Simulation summary

| Crystal | Symmetry | Functional | Result |
|---|---|---|---|
| AuMg2SiSr | I4mm, No. 107 | r2SCAN | ε2^inter(0.5 eV) 23; ε2^inter(0.75 eV) 11; ε2^inter(1 eV) 6.7; ε2^inter(1.25 eV) 7.9; ε2^inter(1.5 eV) 13; ε2^inter(2 eV) 22 |
| Hf3N2Zn | P63/mmc, No. 194 | r2SCAN | ε2^inter(0.5 eV) 73; ε2^inter(0.75 eV) 60; ε2^inter(1 eV) 23; ε2^inter(1.25 eV) 23; ε2^inter(1.5 eV) 29; ε2^inter(2 eV) 15 |
| Pt2CuZn | Fm-3m | r2SCAN | ε2^inter(0.5 eV) 11; ε2^inter(0.75 eV) 21; ε2^inter(1 eV) 33; ε2^inter(1.25 eV) 33; ε2^inter(1.5 eV) 28; ε2^inter(2 eV) 20 |
| In3Mg3Pd2Rh | P-62m, No. 189 | r2SCAN | ε2^inter(0.5 eV) 76; ε2^inter(0.75 eV) 47; ε2^inter(1 eV) 33; ε2^inter(1.25 eV) 22; ε2^inter(1.5 eV) 22; ε2^inter(2 eV) 12 |
| Ga2Sn3 | R-3c | r2SCAN | ε2^inter(3 eV) 10; ε2^inter(5 eV) 2.5 |
| C2Ga2TaTi3 | P3m1, No. 156 | r2SCAN | ε2^inter(3 eV) 15; ε2^inter(5 eV) 14 |
| As3Sn3Y10 | P-62m, No. 189 | r2SCAN | ε2^inter(3 eV) 13; ε2^inter(5 eV) 9.6 |
| CuIrZn2 | Pmmn, No. 59 | r2SCAN | ε2^inter(0.5 eV) 77; ε2^inter(0.75 eV) 45; ε2^inter(1 eV) 39; ε2^inter(1.25 eV) 34; ε2^inter(1.5 eV) 25; ε2^inter(2 eV) 16 |
| Nb6PdTa | Pm-3, No. 200 | r2SCAN | ε2^inter(3 eV) 16; ε2^inter(5 eV) 14 |
| Bi3Sc4Se | Cmmm, No. 65 | r2SCAN+rVV10 | ε2^inter(0.5 eV) 7.4; ε2^inter(0.75 eV) 9.6; ε2^inter(1 eV) 11; ε2^inter(1.25 eV) 12; ε2^inter(1.5 eV) 13; ε2^inter(2 eV) 13 |
| CdCu2Sc3 | P4/mmm, No. 123 | r2SCAN | ε2^inter(3 eV) 8.6; ε2^inter(5 eV) 9.1 |
| CrN | P-6m2, No. 187 | r2SCAN | ε2^inter(3 eV) 16; ε2^inter(5 eV) 10 |
| Ge2SrZn2 | P4/nmm, No. 129 | r2SCAN | ε2^inter(0.5 eV) 29; ε2^inter(0.75 eV) 19; ε2^inter(1 eV) 12; ε2^inter(1.25 eV) 7.0; ε2^inter(1.5 eV) 5.9; ε2^inter(2 eV) 18 |
| BaIn5Pd3 | Cmcm, No. 63 | r2SCAN | ε2^inter(0.5 eV) 89; ε2^inter(0.75 eV) 63; ε2^inter(1 eV) 51; ε2^inter(1.25 eV) 26; ε2^inter(1.5 eV) 17; ε2^inter(2 eV) 10 |
| Pd2RuTa | P4/mmm, No. 123 | r2SCAN | ε2^inter(0.5 eV) 28; ε2^inter(0.75 eV) 32; ε2^inter(1 eV) 36; ε2^inter(1.25 eV) 31; ε2^inter(1.5 eV) 34; ε2^inter(2 eV) 42 |
| Ag3La3Y2 | Immm, No. 71 | r2SCAN | ε2^inter(3 eV) 8.0; ε2^inter(5 eV) 5.1 |
| FePt2Ta | P4/mmm, No. 123 | r2SCAN | ε2^inter(3 eV) 22; ε2^inter(5 eV) 10 |
| Al6PdRh5 | Immm, No. 71 | r2SCAN | ε2^inter(0.5 eV) 59; ε2^inter(0.75 eV) 29; ε2^inter(1 eV) 20; ε2^inter(1.25 eV) 17; ε2^inter(1.5 eV) 15; ε2^inter(2 eV) 11 |
| In8NiY2 | P4/mmm, No. 123 | r2SCAN | ε2^inter(0.5 eV) 68; ε2^inter(0.75 eV) 52; ε2^inter(1 eV) 38; ε2^inter(1.25 eV) 34; ε2^inter(1.5 eV) 34; ε2^inter(2 eV) 31 |
| LaTc2Al2B | P4/mmm | r2SCAN | ε2^inter(3 eV) 12; ε2^inter(5 eV) 8.8 |
| CuGe3Y | P2/m, No. 10 | r2SCAN | ε2^inter(0.5 eV) 68; ε2^inter(0.75 eV) 47; ε2^inter(1 eV) 38; ε2^inter(1.25 eV) 33; ε2^inter(1.5 eV) 33; ε2^inter(2 eV) 25 |
| In2Pd2Y | P4/nmm, No. 129 | r2SCAN | ε2^inter(3 eV) 10; ε2^inter(5 eV) 5.2 |
| Au2CuHf2ScZn3 | Amm2, No. 38 | r2SCAN | ε2^inter(0.5 eV) 39; ε2^inter(0.75 eV) 38; ε2^inter(1 eV) 29; ε2^inter(1.25 eV) 28; ε2^inter(1.5 eV) 30; ε2^inter(2 eV) 24 |
| CoPdV6 | Pm-3, No. 200 | r2SCAN | ε2^inter(3 eV) 17; ε2^inter(5 eV) 9.1 |